When Cr₃Co (Pm-3n, No. 223) is calculated with r2SCAN meta-GGA (remark: doubtful), the cell volume (Z = 2) is 89.49 Å³ and the volume per atom is 11.19 Å³.
When WC-type ZrSe is calculated with r²SCAN+rVV10, the unit cell volume is 39.86 Å³ and the number of atoms in the cell is 2.
When LaZnPb (P63/mmc) is calculated with r2SCAN meta-GGA, the cell volume is 326.2 Å³, the number of formula units Z is 4 and the volume per atom is 27.18 Å³.
We ran DFT (PBEsol) on Rb₂TiF₅ (Immm, No. 71) and found that its cell volume V is 295.3 Å³, its number of formula units Z is 2 and its volume per atom is 18.45 Å³.